First-principles data

SrAg6Au6 (Immm)
functional: r²SCAN
calculated fundamental gap including spin–orbit effects: 0.00 eV

Ge0.933Mg0.067Te (R3m), configurationally random alloy
functional: HSE06
calculated fundamental gap including spin–orbit effects: 0.86 eV
calculated Eg^dir: 1.10 eV
calculated band gap bowing parameter: 0.32 eV
band gap bowing with SOC: 0.26 eV